Computed values

HSE run on maricite NaMnPO4 (Pnma) finished: electronic part of the relative permittivity (εel) = 2.79, refraction index = 1.67, birefringence Δn = 0.016, optical reflectivity at photon energies below Eg = 0.063, clamped-ion polarisability = 7.14 Å³ per formula unit; vs experiment: refractive index 1.684 (natrophilite, at 589 nm, greatest principal value)
r²SCAN run on BBrO3Pb2 (P321, #150) finished: electronic part of the relative permittivity (εel) = 4.00, ε_ionic = 8.10, refraction index = 2.00, birefringence Δn = 0.006, optical reflectivity at photon energies below Eg = 0.111, clamped-ion polarisability = 17.5 Å³ per formula unit
r²SCAN run on diamond cubic silicon finished: electronic part of the relative permittivity (εel) = 11.7, ε_ionic = 0.00, refraction index = 3.42, birefringence Δn = 0.000, optical reflectivity at photon energies below Eg = 0.300, clamped-ion polarisability = 3.76 Å³ per formula unit; vs experiment: electronic permittivity 11.7 (cubic), refractive index 3.4 (diamond, 300 K)
r²SCANh run on Ga2P4SnZn (I-4, #82) finished: electronic part of the relative permittivity (εel) = 9.30, minimum optical phonon frequency at q = 0 = 97 cm⁻¹, maximum phonon frequency ω_max at Γ (with NAC) = 394 cm⁻¹
r²SCAN run on InO3Rh perovskite finished: electronic part of the relative permittivity (εel) = 8.55, ε_ionic = 12.5, refraction index = 2.92, birefringence Δn = 0.068, optical reflectivity at photon energies below Eg = 0.240, clamped-ion polarisability = 9.43 Å³ per formula unit
HSE run on GaGeO3 (P-31m, #162) finished: electronic part of the relative permittivity (εel) = 3.53, minimum optical phonon frequency at q = 0 = 143 cm⁻¹, maximum phonon frequency ω_max at Γ (with NAC) = 811 cm⁻¹
HSE run on AuBF5 (P4/n, #85) finished: electronic part of the relative permittivity (εel) = 2.93, refraction index = 1.71, birefringence Δn = 0.570, optical reflectivity at photon energies below Eg = 0.069, clamped-ion polarisability = 8.53 Å³ per formula unit
HSE run on β-lead(II) oxide (Pbcm, #57) finished: electronic part of the relative permittivity (εel) = 5.91, refraction index = 2.43, birefringence Δn = 0.142, optical reflectivity at photon energies below Eg = 0.174, clamped-ion polarisability = 5.69 Å³ per formula unit; vs experiment: refractive index 2.61 (massicot, at 589 nm), size of the birefringence 0.2 (massicot)
HSE run on K2MnF5·H2O (P2_1/m, #11) finished: electronic part of the relative permittivity (εel) = 2.07, refraction index = 1.44, birefringence Δn = 0.009, optical reflectivity at photon energies below Eg = 0.033, clamped-ion polarisability = 9.23 Å³ per formula unit; vs experiment: refractive index 1.412 (single crystal, at 486 nm, least principal value)
HSE run on Cr2CuO6 (P-1, #2) finished: electronic part of the relative permittivity (εel) = 5.16, refraction index = 2.27, birefringence Δn = 0.237, optical reflectivity at photon energies below Eg = 0.151, clamped-ion polarisability = 15.2 Å³ per formula unit
r²SCAN and HSE06 run on double perovskite Ba2EuNbO6 (Fm-3m, #225) (remark: has imaginary modes) finished: electronic part of the relative permittivity (εel) = 4.29, refraction index = 2.07, birefringence Δn = 0.000, optical reflectivity at photon energies below Eg = 0.122, clamped-ion polarisability = 19.4 Å³ per formula unit, highest infrared-active longitudinal optical mode frequency = 717 cm⁻¹
HSE run on O8RhSr4Ta (Cmmm, #65) finished: electronic part of the relative permittivity (εel) = 4.25, refraction index = 2.06, birefringence Δn = 0.024, optical reflectivity at photon energies below Eg = 0.120, clamped-ion polarisability = 24.5 Å³ per formula unit
r²SCAN run on BaZrGe3O9 (P-6c2) finished: electronic part of the relative permittivity (εel) = 3.11, ε_ionic = 7.30, refraction index = 1.76, birefringence Δn = 0.028, optical reflectivity at photon energies below Eg = 0.076, clamped-ion polarisability = 21.6 Å³ per formula unit
HSE run on Ca2MgP2 (Cmc2_1, #36) finished: electronic part of the relative permittivity (εel) = 6.93, refraction index = 2.63, birefringence Δn = 0.012, optical reflectivity at photon energies below Eg = 0.202, clamped-ion polarisability = 18.7 Å³ per formula unit
B3LYP run on B1 lead selenide finished: electronic part of the relative permittivity (εel) = 14.6; vs experiment: electronic permittivity 22.9 (NaCl type, 300 K)
HSE run on AgC2FeO6 (R-3, #148) finished: electronic part of the relative permittivity (εel) = 3.74, refraction index = 1.93, birefringence Δn = 0.279, optical reflectivity at photon energies below Eg = 0.101, clamped-ion polarisability = 12.4 Å³ per formula unit